First-principles data

We ran HSE06 on Sr2BiSbO6 (R-3) (remark: doubtful: the cell and its end members may not have kept one structure) and found that its mixing energy relative to SrBiO3 and SrSbO3 in the R-3 structure is -147.1 meV atom⁻¹.